Calculated properties

According to HSE06, the (10-14) BiAgS2 surface [R-3m] (BiAgS2-terminated, with BiAgS2 beneath, from the bulk band edges) has a surface ionization energy of 4.72 eV.

At the HSE06 level, the (10-10) hexagonal CoS surface (thickness t = 5.7 Å) (remark: doubtful: it includes the strain energy of another functional's geometry) shows a surface energy of 0.71 J/m².